ZrNi5 (P6/mmm) by DFT (r2SCAN) -> resistivity–mean free path product along the worst axis 11.7 ×10⁻¹⁶ Ω m², spin polarization of the current 2 %
SrMg₅Ag₂ (No. 71) by DFT (r2SCAN) -> resistivity–mean free path product along the worst axis 13.9 ×10⁻¹⁶ Ω m²
Pt₃ZnB (No. 166) by DFT (r2SCAN) -> resistivity–mean free path product along the worst axis 36.3 ×10⁻¹⁶ Ω m²
Y4Ni2SnGe4 (C2/m) by DFT (r2SCAN) -> resistivity–mean free path product along the worst axis 43.8 ×10⁻¹⁶ Ω m²
Y2MnAlC (P4/mmm) by DFT (r2SCAN) -> resistivity–mean free path product along the worst axis 28.7 ×10⁻¹⁶ Ω m²
Y₂Ag₂Al (No. 71) by DFT (r2SCAN) -> resistivity–mean free path product along the worst axis 16.7 ×10⁻¹⁶ Ω m², spin polarization of the current -7 %
Ca₄IrSb (No. 15) by DFT (r2SCAN) -> resistivity–mean free path product along the worst axis 80.2 ×10⁻¹⁶ Ω m², spin polarization of the current 23 %
YRhAl₃ (No. 62) by DFT (r2SCAN) -> resistivity–mean free path product along the worst axis 35.6 ×10⁻¹⁶ Ω m²
Pt₃Ga₂Bi (No. 63) by DFT (r2SCAN) -> resistivity–mean free path product along the worst axis 17.1 ×10⁻¹⁶ Ω m²
LaFeN3 (P-1) by DFT (r2SCAN) -> resistivity–mean free path product along the worst axis 861 ×10⁻¹⁶ Ω m²
YMg₂Pt₄Al (No. 166) by DFT (r2SCAN) -> resistivity–mean free path product along the worst axis 17.9 ×10⁻¹⁶ Ω m²
FeRhAl₂ (No. 123) by DFT (r2SCAN) -> resistivity–mean free path product along the worst axis 19.6 ×10⁻¹⁶ Ω m²
Mn2Al9 (P21/c) by DFT (r2SCAN) -> resistivity–mean free path product along the worst axis 33.6 ×10⁻¹⁶ Ω m²
Hf₆RhZn₅ (No. 71) by DFT (r2SCAN) -> resistivity–mean free path product along the worst axis 32.8 ×10⁻¹⁶ Ω m²
ZrRh₂Cu (No. 123) by DFT (r2SCAN) -> resistivity–mean free path product along the worst axis 17.7 ×10⁻¹⁶ Ω m²
SrRh3Ge2 (P6/mmm) by DFT (r2SCAN) -> resistivity–mean free path product along the worst axis 35.3 ×10⁻¹⁶ Ω m²
Mn₂Fe (No. 15) by DFT (r2SCAN) -> resistivity–mean free path product along the worst axis 20.0 ×10⁻¹⁶ Ω m²
V₆MoFe₅ (No. 71) by DFT (r2SCAN) -> resistivity–mean free path product along the worst axis 12.5 ×10⁻¹⁶ Ω m², spin polarization of the current 16 %
ScZrSi (P4/nmm) by DFT (r2SCAN) -> resistivity–mean free path product along the worst axis 36.8 ×10⁻¹⁶ Ω m²
Sc₄Bi₃Sb (No. 13) by r²SCAN+rVV10 -> resistivity–mean free path product along the worst axis 56.0 ×10⁻¹⁶ Ω m²
CuNi₂Te₃ (No. 11) by r²SCAN+rVV10 -> resistivity–mean free path product along the worst axis 46.4 ×10⁻¹⁶ Ω m²
Nb₃V₃Pt₂ (No. 155) by DFT (r2SCAN) -> resistivity–mean free path product along the worst axis 18.8 ×10⁻¹⁶ Ω m², spin polarization of the current -3 %
VCr₂Pt₉ (No. 123) by DFT (r2SCAN) -> resistivity–mean free path product along the worst axis 10.6 ×10⁻¹⁶ Ω m², spin polarization of the current 9 %
Cu₂RhSn (No. 123) by DFT (r2SCAN) -> resistivity–mean free path product along the worst axis 13.0 ×10⁻¹⁶ Ω m²